amorphous Sc0.37Al0.36Hf0.27O1.635
functional: r²SCAN+rVV10
remark: a learned potential made the glass
mass density (ρ): 5.374 g/cm³
elastic modulus (E): 139.484 GPa
average number of nearest neighbors per cation: 5.561
avg. bond length: 2.015 Å
ΔE_f: -3.579 eV per atom

VSF (P-1)
functional: r²SCAN+rVV10
calculated density: 3.79 g/cm³
cohesive energy of the solid: 5.00 eV per atom

Fe5Co2Ni (P4/mmm)
functional: r2SCAN
calculated density: 8.25 g/cm³
signed distance to the hull of all other phases (positive above): 20 meV/atom
cohesive energy of the solid: 4.81 eV per atom
total density of states (TDOS) at E_F: 0.56 per eV per atom

Ti4MnInGa2 (Pmmm)
functional: r2SCAN
calculated density: 6.26 g/cm³
cohesive energy of the solid: 4.09 eV per atom
total density of states (TDOS) at E_F: 0.75 per eV per atom